compound & symmetry & functional & result \\
\hline
orthorhombic K2NaAlO3(111) slab & Cmme, orthorhombic & r2SCAN & surface IP 2.51 eV \\
tetragonal KAlSe2 & I-42d, tetragonal & HSE06 & conduction-band effective mass 0.27 mₑ \\